Simulation summary

compound; symmetry; functional; remark; theoretical binding energy of the exciton that the optical gap counts [eV]
MgCd₃Te₄; Amm2, No. 38; the Wannier-Mott model (on r2SCAN's masses and permittivity); by the Wannier-Mott model; 0.03
MgZnSe2; Pmn21; the Wannier-Mott model (on r2SCAN's masses and permittivity); by the Wannier-Mott model; 0.06
CaMg₂N₂; P3̄m1, No. 164; the Wannier-Mott model (on r2SCAN's masses and permittivity); by the Wannier-Mott model; 0.09